First-principles data

formula, functional, remark, result
a-Sc0.6Hf0.4O1.46N0.16/4H-SiC interface, r²SCAN with hybrid band edges, a learned potential made the glass; this method failed a lab check: barrier for electrons, conduction band step from the semiconductor to the insulator 0.216 eV
bcc Mo(110) contact on cubic La2Hf2O7(110), r²SCAN+rVV10 with HSE06 band edges, this method failed a lab check: a barrier's change between two metals on one substrate, electron injection barrier 2.15 eV; hole injection barrier 3.76 eV